First-principles data

| formula | symmetry | functional | result |
|---|---|---|---|
| Sc3Ag2Zn9 | Immm | r2SCAN meta-GGA | ρλ along the worst axis 22.3 ×10⁻¹⁶ Ω m² |
| Ir2NiGe | Fmmm | r2SCAN meta-GGA | ρλ along the worst axis 35.2 ×10⁻¹⁶ Ω m² |
| tetragonal ordered CoIn0.2Al0.8 | P4/mmm | r2SCAN meta-GGA | ρλ along the worst axis 27.7 ×10⁻¹⁶ Ω m² |
| orthorhombic Ba2Rh5B4 | Fmmm | r2SCAN meta-GGA | ρλ along the worst axis 24.3 ×10⁻¹⁶ Ω m² |
| monoclinic Ba3Cu2Ge4 | C2/m | r2SCAN meta-GGA | ρλ along the worst axis 46.2 ×10⁻¹⁶ Ω m² |
| monoclinic Ag3Ga8Al2 | C2/m | r2SCAN meta-GGA | ρλ along the worst axis 15.5 ×10⁻¹⁶ Ω m² |
| La2MgIr2 | Immm | r2SCAN meta-GGA | ρλ along the worst axis 19.4 ×10⁻¹⁶ Ω m² |
| tetragonal CaAu2GaAl | I-4m2 | r2SCAN meta-GGA | ρλ along the worst axis 15.1 ×10⁻¹⁶ Ω m² |
| monoclinic Ba2Pd2Au | C2/m | r2SCAN meta-GGA | ρλ along the worst axis 78.6 ×10⁻¹⁶ Ω m² |
| tetragonal Nb2ZnIn | I4/mmm | r2SCAN meta-GGA | ρλ along the worst axis 23.0 ×10⁻¹⁶ Ω m² |
| LaPd2Cu3 | Cmmm | r2SCAN meta-GGA | ρλ along the worst axis 27.4 ×10⁻¹⁶ Ω m² |
| orthorhombic Nb2PtAu2 | Immm | r2SCAN meta-GGA | ρλ along the worst axis 22.0 ×10⁻¹⁶ Ω m² |
| orthorhombic NdYbS3 | Cmcm | r2SCAN meta-GGA | ρλ along the worst axis 937 ×10⁻¹⁶ Ω m² |
| In2Te3 | C2/m | r2SCAN+rVV10 | ρλ along the worst axis 309 ×10⁻¹⁶ Ω m² |
| Sr3Mg7In4 | C2/m | r2SCAN meta-GGA | ρλ along the worst axis 28.3 ×10⁻¹⁶ Ω m² |
| monoclinic Ho7Au2Te2 | C2/m | r2SCAN meta-GGA | ρλ along the worst axis 179 ×10⁻¹⁶ Ω m²; degree of transport spin polarisation -5 % |
| Ca2PdZn | P4/mmm | r2SCAN meta-GGA | ρλ along the worst axis 13.5 ×10⁻¹⁶ Ω m² |
| rhombohedral ScCo3Si7 | R-3c | r2SCAN meta-GGA | ρλ along the worst axis 91.5 ×10⁻¹⁶ Ω m² |
| trigonal La6Al3S14 | P3 | r2SCAN meta-GGA | ρλ along the worst axis 94.0 ×10⁻¹⁶ Ω m² |
| orthorhombic Ag6Zn5Ga | Cmmm | r2SCAN meta-GGA | ρλ along the worst axis 10.9 ×10⁻¹⁶ Ω m² |
| tetragonal Pd2Si | P4/nmm | r2SCAN meta-GGA | ρλ along the worst axis 35.7 ×10⁻¹⁶ Ω m² |
| rhombohedral Cr2GeC | R-3m | r2SCAN meta-GGA | ρλ along the worst axis 112 ×10⁻¹⁶ Ω m² |
| tetragonal Sc3Cu2Ag | P4/mmm | r2SCAN meta-GGA | ρλ along the worst axis 12.5 ×10⁻¹⁶ Ω m² |
| ScRh2Ge | I4/mmm | r2SCAN meta-GGA | ρλ along the worst axis 66.6 ×10⁻¹⁶ Ω m² |